Task: estimate the r2SCAN result for Zr7O11N2 [P1].
Answer: elastic constant (C45) -8.7 GPa, elastic constant (C46) -2.3 GPa and elastic constant (C56) -0.9 GPa

Q: What does r2SCAN give for PrRu₂Al₁₀ [#63]?
A: The elastic constant (C44) is 75.2 GPa, the elastic constant (C55) is 79.1 GPa and the elastic constant (C66) is 58.9 GPa.